Simulation summary

r2SCAN+U+rVV10 run on MnCaKBr₆ (P3̄1c) finished: energy above the hull (EAH) = 90 meV/atom, DOS at the Fermi level = 1.04 per eV per atom, band-structure Sommerfeld coefficient γ_band = 22.05 mJ/(mol K²), mass density = 3.44 g cm⁻³
r2SCAN+U run on MnPtCr2O8 (Cmmm) finished: energy above the hull (EAH) = 11 meV/atom, DOS at the Fermi level = 0.25 per eV per atom, band-structure Sommerfeld coefficient γ_band = 7.1 mJ/(mol K²), mass density = 6.80 g cm⁻³, formation energy E_f calculated with spin–orbit coupling (SOC) = -1.683 eV/atom
r2SCAN meta-GGA run on Pd₄SrSbAs₂ (P4/mmm) finished: energy above the hull (EAH) = 30 meV/atom, cohesion energy = 3.98 eV/atom, DOS at the Fermi level = 0.41 per eV per atom, band-structure Sommerfeld coefficient γ_band = 7.84 mJ/(mol K²), mass density = 8.26 g cm⁻³, formation energy E_f calculated with spin–orbit coupling (SOC) = -0.660 eV/atom
r2SCAN meta-GGA run on Be₂₃Ti₆ (Fm3̄m) finished: energy above the hull (EAH) = 7 meV/atom, cohesion energy = 4.21 eV/atom, DOS at the Fermi level = 0.29 per eV per atom, band-structure Sommerfeld coefficient γ_band = 20.0 mJ/(mol K²), mass density = 2.90 g cm⁻³
r2SCAN meta-GGA run on Cu₂Fe₂Sr₃As₄ (P2/c) finished: energy above the hull (EAH) = 43 meV/atom, cohesion energy = 3.85 eV/atom, DOS at the Fermi level = 0.17 per eV per atom, band-structure Sommerfeld coefficient γ_band = 4.4 mJ/(mol K²), mass density = 5.53 g cm⁻³
r2SCAN meta-GGA run on Al₃Fe₂Sr (Cmcm) finished: energy above the hull (EAH) = 53 meV/atom, cohesion energy = 3.86 eV/atom, DOS at the Fermi level = 0.59 per eV per atom, band-structure Sommerfeld coefficient γ_band = 8.34 mJ/(mol K²), mass density = 4.16 g cm⁻³
r2SCAN, quasi-harmonic to first order, at constant pressure, with the electrons' part, if any run on BeBO3 (P21/c) finished: Cp(300 K) from r2SCAN = 65.5 J/(mol K)
PBEsol+DMFT run on Ta₇Ti (P4/mmm), in the TiW₇ lattice finished: Sommerfeld coefficient = 27.792 mJ/(mol K²)